Calculated properties

Crystal	Space group	System	Theory	Result
Pb2CdSe2Te	P3m1	-	PBEsol	lowest optical phonon at the zone centre (negative if imaginary) 48.49 cm⁻¹
tetragonal ZrTi2Al4	I4/mmm, tetragonal	-	PBEsol	lowest optical phonon at the zone centre (negative if imaginary) 126.3 cm⁻¹; resistivity from phonons at 300 K (in the basal plane) 44.95 μΩ cm; resistivity from phonons at 300 K (along c) 20.90 μΩ cm; electron-phonon coupling constant λ 0.379; electrons' mean free path at 300 K 4.312 nm
rhombohedral cadmium cyanamide (CdCN2)	R-3m, rhombohedral	-0.5% biaxial strain parallel to (0001)	r2SCAN+D3(BJ)-ATM	lowest optical phonon at the zone centre (negative if imaginary) 201.8 cm⁻¹; mean electronic relative permittivity 4.158; long-wavelength refractive index (mean over directions) 2.039; birefringence (extraordinary less ordinary index) 0.655
CdGaAlSSe3	P1	-2% biaxial strain in the (001) plane	r2SCAN	lowest optical phonon at the zone centre (negative if imaginary) 66.21 cm⁻¹